Computed values

r2SCAN+rVV10 gives Fm-3m ScSb(100) on Immm Na2PtO2(010) a shortest distance across of 2.14 Å and an interface dipole of 1.74 eV.
DFT-r2SCAN gives ordered K0.5Na1.5AgAs in Pm, #6 a mean electron effective mass of 0.29 m_e.
DFT-HSE06 predicts that chlorine incorporated on the oxygen sublattice in barium digermanate in Cmce, #64 (on the 8e position, fractional coordinates 0.25, 0.25, 0.25) has a transition level above valence band (+1/0) of 3.88 eV and a transition level below conduction band (+1/0) of 0.02 eV.
DFT-r2SCAN predicts that SrRaO2 in R-3m, #166 has a volume of 20.2 Å³/atom.
DFT-r2SCAN gives the (001) surface of LaNbN2 in Pnma a surface energy of 1.49 J/m2.
r2SCAN+rVV10 gives Ag2BaSiTe3Se in P1, #1 a bulk over shear modulus of 2.51, a longitudinal sound speed of 2.88 km/s, a transverse sound speed of 1.47 km/s, a mean sound speed of 1.65 km/s, a Debye temperature of 158 K and a minimum lattice thermal conductivity of 0.34 W/(m K).
DFT-r2SCAN gives YRh2Ga in P4/mmm a reflectance (450 nm) of 52 %, a reflectance (550 nm) of 55 %, a reflectance (633 nm) of 52 % and a reflectance (650 nm) of 52 %.
DFT-HSE06 predicts that W5Ag4O17 in P-1, #2 has a calculated least direct gap of 3.63 eV, a density of 7.14 g/cm³ and an energy above competing phases of 15 meV/atom.
DFT-r2SCAN gives anatase HfO2 in I41/amd (-2% uniaxial strain along [001]) a lowest optical phonon at the zone centre (negative if imaginary) of 120.3 cm⁻¹, a mean lattice thermal conductivity at 300 K of 20.02 W/(m K), a lattice thermal conductivity across the c axis at 300 K of 24.55 W/(m K), a lattice thermal conductivity along the c axis at 300 K of 10.96 W/(m K) and a mean lattice thermal conductivity at 300 K with a single isotope of each element of 20.12 W/(m K). In experiments on unstrained HfO2 (phase not stated), the thermal conductivity is 1.73 W/(m K) (ceramic), the thermal conductivity is 1.14 W/(m K) (298 to 698 K) and the thermal conductivity is 1.73 W/(m K) (ceramic, density 9.0 g/cm3).
DFT-r2SCAN predicts that Zn2Au2Y3Si4 in Immm, #71 has a colour CIELAB (L*) of 74, a colour CIELAB (a*) of 1, a colour CIELAB (b*) of 1 and a colour CIELAB (C*) of 1.
DFT-HSE06 gives B2S2O9 in C2, #5 a calculated band gap of 9.10 eV.
DFT-r2SCAN gives ScTeSe in Cmcm, #63 a formation energy of -1.43 eV/atom.
r2SCAN+rVV10 gives Pu2Br4F in R-3m, #166 a volume of 28.1 Å³/atom.
r2SCAN+U predicts that CuBaAs2O7 in P21/c, #14 has an electrons per atom (filled shells, Ba 5p) of 5.9, a band centre from the valence band top (filled shells, Ba 5p) of -9.84 eV, an electrons per atom (filled shells, Cu 3d) of 9.2, a band centre from the valence band top (filled shells, Cu 3d) of -2.94 eV, an electrons per atom (filled shells, As 4s) of 0.5 and a band centre from the valence band top (filled shells, As 4s) of -8.49 eV.
r2SCAN+rVV10 gives Pu2BiRb3Se6 in C2/m, #12 a field gradient Vzz (Bi) of -8.37 ×10²¹ V/m², a field gradient's asymmetry (Bi) of 0.03, a quadrupole coupling size (Bi) of 85.4 MHz and a highest NQR line (Bi) of 14.2 MHz.
r2SCAN with HSE06 band edges predicts that arsenic incorporated on the sulfur sublattice in disodium tetrasulfide in I-42d, #122 (16e (0.12, 0.65, 0.65), under optimal growth conditions for forming this defect) has a formation energy with Fermi level at valence band top (charge +1) of 0.73 eV, a formation energy with Fermi level at valence band top (charge 0) of 1.54 eV and a formation energy with Fermi level at valence band top (charge -1) of 3.28 eV.
r2SCAN+rVV10 predicts that Sr2RbCs2Br7 in I4/mmm, #139 has an electron mass (in the ab plane) of 0.39 m_e and an electron mass (along c) of 0.42 m_e.
DFT-r2SCAN gives RhZnRbF6 in Imma, #74 an electron density of states mass of 5.0 m_e, an effective density of conduction states at 300 K of 2.8e+20 per cm³, a distance to the next conduction band of 0.78 eV, a hole mass of 5.6 m_e, a hole density of states mass of 9.8 m_e and an effective density of valence states at 300 K of 7.7e+20 per cm³.
DFT-r2SCAN gives SnPd2Sr in Pnma, #62 a states at the Fermi level per eV per atom of its element (Sr 4d) of 0.34, a states at the Fermi level per eV per atom of its element (Pd 4d) of 0.23, a states at the Fermi level per eV per atom of its element (Sn 5s) of 0.038 and a states at the Fermi level per eV per atom of its element (Sn 5p) of 0.68.
r2SCAN with HSE06 band edges predicts that aluminum incorporated on the germanium sublattice in ordered ZnGeAs1.5P0.5 in C2, #5 has a transition level above valence band (0/-1) of 0.02 eV and a transition level below conduction band (0/-1) of 1.33 eV.
DFT-r2SCAN gives SnMnF6 in Fm-3m, #225 (remark: not the ground state; doubtful: two programs disagree under PBEsol; without LO-TO splitting) a highest zone-center phonon frequency of 609 cm-1.
r2SCAN+U predicts that NiNaRb2F6 in I4/mmm, #139 has a log moment slope with log volume of 0.14 and a hydrostatic bulk modulus of 49.1 GPa.
r2SCAN+rVV10 predicts that NH4Sc(NH3)F4 in C2 has a mean electron effective mass of 6.70 m_e.
DFT-r2SCAN predicts that ordered Ge0.125Si0.875 in R3m, #160 has a density of 2.73 g/cm³, an energy above competing phases of 5 meV/atom and a cohesive energy of 4.56 eV/atom.